Calculated properties

compound & space group & theory & result \\
\hline
ZrV$_3$C$_4$ & #221 & WC & lowest zone-center optical phonon frequency (negative if imaginary) 175.8 cm⁻¹ \\
Sr$_2$CdPbS$_4$ & #10 & GGA-PBEsol & lowest zone-center optical phonon frequency (negative if imaginary) 46.36 cm⁻¹; ⟨ε$_∞$⟩ 6.991; polarization-averaged long-wavelength refractive index 2.644 \\